DFT results

Within r²SCAN+U, NiFeHfO5 (space group Pc) is found to have a volume of the conventional unit cell of 332.2 Å³ and a number of formula units Z of 4.
BaSrGa2Si2 (space group Pmm2) was studied in GAM, where its volume of the conventional unit cell (6 atoms) equals 157.3 Å³.
Ti2Pt3Zn2 (space group R-3m) was studied in PBEsol, where its volume of the conventional unit cell (hexagonal axes) equals 332.2 Å³ and its number of formula units Z equals 3.
YRh$_2$PtB (space group #123) was studied in r2SCAN, where its volume of the conventional unit cell equals 74.55 Å³ and its number of formula units Z equals 1.
Within r²SCAN+rVV10, BaAsN (space group #12) is found to have a volume of the conventional unit cell (Z = 4) of 316.4 Å³ and a volume per atom of 26.37 Å³.
Within PBEsol, Fe$_4$Pt$_3$Ni$_2$ (space group #12) is found to have a volume of the conventional unit cell of 225.6 Å³ and a number of formula units Z of 2.
MgZn$_3$O$_4$ (space group #8) was studied in HSE06, where its volume of the conventional unit cell equals 190.4 Å³ and its number of formula units Z equals 2.
Within SOGGA, Ba2Ca2As2O (space group I4/mmm) is found to have a volume of the conventional unit cell of 363.1 Å³ and a number of atoms in the cell of 14.
Within r2SCAN, La$_3$Ga (space group #63) is found to have a volume of the conventional unit cell of 535.8 Å³ and a number of formula units Z of 4.
BaAl2ZrO6 (space group R32) was studied in SevenNet-l3i5 (machine-learned potential), where its volume of the conventional unit cell (hexagonal axes, Z = 3) equals 334.3 Å³.
Cd2Hg4S5Se (space group P3m1) was studied in Stillinger-Weber (force field), where its volume of the conventional unit cell equals 305.8 Å³, its number of atoms in the cell equals 12 and its volume per atom equals 25.48 Å³.
CaYAuTe$_3$ (space group #63) was studied in PBEsol, where its volume of the conventional unit cell (Z = 4) equals 670.1 Å³ and its volume per atom equals 27.92 Å³.